DFT (r2SCAN) run on LaAg(SeO4)2 (space group P-1) finished: shortest Se–O bond length = 1.63 Å, shortest La–O bond length = 2.42 Å, shortest Ag–O bond length = 2.46 Å
DFT (r2SCAN) run on potassium strontium hafnium hydride K2SrHfH8 (space group I-4) finished: shortest Hf–H bond length = 1.96 Å, shortest Sr–H bond length = 2.49 Å, shortest K–H bond length = 2.55 Å
DFT (r2SCAN) run on Ca2PPd6Si (space group Pmmn) finished: shortest Pd–P bond length = 2.31 Å, shortest Pd–Si bond length = 2.38 Å, shortest Ca–Pd bond length = 3.01 Å
DFT (r2SCAN) run on intermetallic Hf3Co6Al2 (space group Im-3m) finished: shortest Co–Al bond length = 2.40 Å, shortest Hf–Co bond length = 2.63 Å